DFT results

Calculations on CaSnZn (P63mc, No. 186) (under an applied pressure of 0.5 GPa) with HSE06 (remark: without LO-TO splitting) yield a highest zone-center phonon frequency of 226 cm⁻¹.
Calculations on electrons in Y2ZnS4 (Fd-3m) with HSE06 + SOC yield a Seebeck coefficient at 900 K (doping 1e+18 per cm³) of -474 μV/K, a Seebeck coefficient at 900 K (doping 1e+19 per cm³) of -279 μV/K and a Seebeck coefficient at 900 K (doping 1e+20 per cm³) of -114 μV/K.
With r2SCAN, we obtain for Ag2LiS4Sb (I-42m, No. 121) a formation energy of -0.44 eV per atom.
Calculations on V2O3F (Amm2) with r2SCAN+U yield an energy above hull of 2 meV/atom and a density of 4.41 g/cm³. In the lab, V2O3F (rutile, P42/mnm) shows a density of 4.57 g/cm³ (X-ray density, X-ray cell).
With r2SCAN, we obtain for YAgGa2 (Pnma) a colour CIELAB (L*) of 81, a colour CIELAB (a*) of 0.00, a colour CIELAB (b*) of -2 and a colour CIELAB (C*) of 2.
Calculations on Ta5Ti2 (I4/mmm, No. 139) with r2SCAN yield a volume of 17.8 Å³ per atom.
With r2SCAN+rVV10, we obtain for AuCsSe (Cmcm, No. 63) an elastic constant (C44) of 14.2 GPa, an elastic constant (C55) of 2.5 GPa and an elastic constant (C66) of 0.4 GPa.
With r2SCAN, we obtain for ScTaB4 (P6/mmm) a colour CIELAB (L*) of 78, a colour CIELAB (a*) of 1, a colour CIELAB (b*) of 2 and a colour CIELAB (C*) of 2.